First-principles data

1. CuCN2 (Cmcm): r2SCAN+rVV10 dNN(C–N) 1.23 Å, dNN(Cu–N) 2.00 Å